Computed values

compound; symmetry; method; remark; result
Ni6Zn2C; #225; r2SCAN; -; "E_hull 0.0 meV atom⁻¹; cohesive energy per atom 4.45 eV/atom; DOS at E_F 0.12 per eV per atom; unrenormalized Sommerfeld coefficient γ_0 2.61 mJ/(mol K²); crystal density 8.71 g/cc"
YCo3Ga2; P-62m; r2SCAN; -; "E_hull 55 meV atom⁻¹; cohesive energy per atom 4.33 eV/atom; DOS at E_F 0.57 per eV per atom; unrenormalized Sommerfeld coefficient γ_0 7.98 mJ/(mol K²); crystal density 7.46 g/cc"
FeRh6Pt2; #136; r2SCAN; -; "E_hull 44 meV atom⁻¹; cohesive energy per atom 5.48 eV/atom; DOS at E_F 1.19 per eV per atom; unrenormalized Sommerfeld coefficient γ_0 25.29 mJ/(mol K²); crystal density 14.05 g/cc; DFT+SOC formation energy -0.078 eV/atom"
Pr3Ni4Ge4; #71; r2SCAN; -; "E_hull 0.0 meV atom⁻¹; DOS at E_F 0.71 per eV per atom; unrenormalized Sommerfeld coefficient γ_0 18.4 mJ/(mol K²); crystal density 7.61 g/cc"
InAlPBi; #17; PET-OMAD-S (machine-learned potential); -; "min. optical phonon freq. at Γ (imag. as negative) 29.33 cm^-1; direction-averaged CLTE at room temperature 5.968 ppm/°C; heat-capacity-weighted average of the mode Grüneisen parameters at room temperature 0.671; heat capacity C_p at room temperature 92.44 J/(mol K); standard entropy at 298.15 K 147.12 J/(mol K)"
Zr3Ti2NbN6; P3m1; PBEsol+DMFT; -; linear specific heat coefficient γ 13.06 mJ/(mol K²)
Y6AgGa2; Immm; r2SCAN; -; "E_hull 22 meV atom⁻¹; cohesive energy per atom 4.11 eV/atom; DOS at E_F 0.54 per eV per atom; unrenormalized Sommerfeld coefficient γ_0 11.43 mJ/(mol K²); crystal density 5.31 g/cc"
amorphous Si0.53Zr0.21La0.14P0.12O1.99; -; r²SCAN+rVV10; a learned potential made the glass; "S_vib(300 K) 2.02 k_B per atom; zero-point energy 91.0 meV atom⁻¹"